Simulation summary

Compound; Symmetry; System; Functional; Remark; Result
InBi3S6; R3m, #160; -; r2SCAN+SOC; The undoped crystal's own electrons and holes change the coefficient by 10 μV/K or more up to 10¹⁸ per cm³ at 600 K and up to 10¹⁹ at 900 K, and the second set's often at heavier doping and lower temperature too. Those values, of which some even have their sign reversed, hang on the gap, and on giving electrons and holes the same relaxation time. r2SCAN usually makes a gap too narrow. HSE06 gives these bands a gap of 0.81 eV; "S (undoped, 300 K) -472 uV/K; S (undoped, 600 K) -304 uV/K"
Au15Ag2Ca2; R-3m, #166; -; r²SCAN; -; Fermi-level density of states 0.24 per eV per atom
Sr2Cu2S3; C2/m; electrons; HSE06+SOC; -; "thermoelectric power (TEP) at 300 K with doping of 1e+18 per cubic centimetre -469 uV/K; thermoelectric power (TEP) at 300 K with doping of 1e+19 per cubic centimetre -275 uV/K; thermoelectric power (TEP) at 300 K with doping of 1e+20 per cubic centimetre -112 uV/K; thermoelectric power (TEP) at 300 K with doping of 1e+21 per cubic centimetre -22 uV/K"
ordered Cs0.625Rb0.375F; R-3m, #166; -; r²SCAN; -; "m* of holes parallel to the (001) plane 2.4 m0; hole effective mass along the c axis 2.4 m0"
Al5In2P7; R3m, #160; -; GGA-PBEsol; -; "min. optical phonon freq. at Γ (imag. as negative) 37.26 cm-1; direction-averaged optical dielectric constant 8.933; lattice thermal conductivity at 300 K, averaged over x, y and z 26.50 W/m·K; κ_lat ⊥ c at 300 K 33.46 W/m·K; lattice thermal conductivity κ_L along c at 300 K 12.57 W/m·K; isotopically pure lattice thermal conductivity κ_pure at 300 K, averaged over x, y and z 26.54 W/m·K"
AlGaPtRh; P4mm, #99; -; r²SCAN; -; bandgap calculated with spin–orbit coupling (SOC) 0.00 eV
PtMnSi; P-6m2, #187; -; r²SCAN; -; mean interband ε″ (800–2500 nm) 16
ReKO4; I41/amd, #141; -; r²SCAN; -; "shear modulus μ 6 GPa; Young's modulus (Y) 16 GPa"
Ti2Rh2SbAs; Pm; -; r²SCAN; -; "E_hull 18 meV/atom; atomisation energy per atom 5.24 eV atom⁻¹; density ρ 7.72 g/cm^3; E_form (SOC) -0.956 eV atom⁻¹"
film of trinickel boride (001) [Pnma] on NaHoS2(0001) [R-3m]; -; -; r2SCAN+rVV10; -; "minimum interfacial distance 2.23 angstrom; interface dipole potential step ΔV 3.72 eV"
AgBiS2; R-3m; interstitial Ag, in the growth that favours it most; r2SCAN with HSE06 band edges; -; defect formation energy with E_F halfway between the VBM and CBM 0.71 eV
Co6Si2B (11-21); P-62m, #189; -; r²SCAN; -; surface energy γ 2.25 J/m2
ordered Ba0.5Sr0.5Cu; P-6m2, #187; -; r2SCAN+rVV10; -; "⟨q_Bader⟩(Ba) 0.84 e; ⟨q_Bader⟩(Sr) 0.81 e; ⟨q_Bader⟩(Cu) -0.83 e"
film of B13C2(01-12) [R-3m] on copper(100) [Fm-3m], coincidence cell 3; -; -; r2SCAN+rVV10; -; "work of separation 3.40 J/m2; minimum interfacial distance 1.95 angstrom; work function of B13C2 minus that of Cu 0.703 eV"
beta-K2SO4-type Tl2SeO4; -; -; r²SCAN; -; "Fröhlich polaron coupling constant for holes 7.81; effective LO phonon energy ħω_LO 23 meV"
Hg2CuBSe4; I-4, #82; -; GGA-PBEsol; -; cell volume per atom 21.9 Å3/atom